Calculated properties

Compound & Space group & Case & Theory & Remark & Result \\
\hline
ordered Al$_{0.75}$In$_{0.25}$PS$_{3}$Se & P1 & - & LAK & - & median of the energy distribution of optical transitions 6.667 eV \\
TiAl(101) coating on KBr(001) & - & - & r2SCAN+rVV10 & this method failed a lab check: a work of adhesion's change between two substrates & separation work 0.48 J/m²; interfacial work of adhesion (bounded above by 2γ of the metal) 0.48 J/m²; equilibrium contact angle 140 deg \\
Mg$_{16}$TaAl$_{12}$ & R3m & - & r²SCAN & - & resistivity × MFP, worst axis 28.4 ×10⁻¹⁶ Ω m² \\
La$_{3}$Zn$_{2}$Hg$_{4}$ & C2/m & - & SevenNet-0 (machine-learned potential) & - & K$_{0}$ 49 GPa \\
Hf2FeRu & P4/mmm & - & r²SCAN & - & V$_{zz}$ at the Hf nucleus 0.85 ×10²¹ V/m²; (V$_{xx}$ − V$_{yy}$)/V$_{zz}$ at the Hf site 0.00; absolute value of the nuclear quadrupole coupling constant of hafnium 69.0 MHz; highest zero-field quadrupole resonance frequency of the Hf nuclei 14.8 MHz; V$_{zz}$ at the Fe nucleus 0.38 ×10²¹ V/m²; (V$_{xx}$ − V$_{yy}$)/V$_{zz}$ at the Fe site 0.00 \\
BaMg2O3 & Immm & - & r²SCAN & - & square root of the per-axis mean-square displacement (MSD) of Ba at 298 K 0.083 Å; square root of the per-axis mean-square displacement (MSD) of Mg at 298 K 0.070 Å; square root of the per-axis mean-square displacement (MSD) of O at 298 K 0.080 Å \\
Ta$_{6}$W$_{3}$Re & P2$_{1}$/m & - & r²SCAN & - & modulus of elasticity in shear 75 GPa; modulus of elasticity 206 GPa \\
Ba2Cu2ZrS5 & C2/m & - & r²SCAN & - & volume per atom 22.3 Å^3/atom \\
Nb$_{6}$Si$_{5}$ & C2/c & neutral Si-site vacancy (VSi) (next to 8 Nb and 2 Si), 44-atom supercell & HSE & - & density of states within about 0.4 eV of the Fermi energy 0.416 states/eV per atom \\
C$_{6}$H$_{14}$Ge$_{3}$N$_{2}$O$_{6}$ & P2$_{1}$2$_{1}$2 & - & HSE & - & calculated direct band gap 5.54 eV; calculated E$_{g}$^SOC 5.53 eV \\
Co$_{3}$Ga$_{2}$Ge & Cmmm & - & r²SCAN & - & 450 nm reflectance 47 %; 550 nm reflectance 45 %; 633 nm reflectance 44 %; 650 nm reflectance 44 % \\
Rh(001) coating on corundum-structured In$_{2}$O$_{3}$(0001) & - & - & r2SCAN+rVV10 & this method failed a lab check: a work of adhesion's change between two substrates & separation work 1.59 J/m²; interfacial work of adhesion (bounded above by 2γ of the metal) 1.59 J/m²; equilibrium contact angle 119 deg \\
Zr$_{3}$PtSe$_{8}$ & P$\bar{3}$m1 & at a pressure of 3 GPa & rVV10 & - & lowest zone-center optical phonon frequency (negative if imaginary) 24.73 cm^-1 \\
ZrAg4 & - & (001) film, about 14 Å thick ({110} on the underlying cubic axes), with Au for the outermost Ag & r²SCAN & - & electron work function 3.89 eV \\
Zr5NiSb3 & P63/mcm & - & r²SCAN & - & D$_{calc}$ 7.86 g/cm3; E$_{compound}$ − E$_{competing}$ phases -38 meV/atom; energy of cohesion 5.32 eV per atom; D(E$_{F}$) 0.68 per eV per atom \\
Y$_{3}$Pt$_{4}$Zn$_{2}$ & C2/m & - & r²SCAN & - & imaginary dielectric function ε$_{2}$ (interband only) at 0.5 eV 66; imaginary dielectric function ε$_{2}$ (interband only) at 0.75 eV 41; imaginary dielectric function ε$_{2}$ (interband only) at 1 eV 31; imaginary dielectric function ε$_{2}$ (interband only) at 1.25 eV 26; imaginary dielectric function ε$_{2}$ (interband only) at 1.5 eV 23; imaginary dielectric function ε$_{2}$ (interband only) at 2 eV 15 \\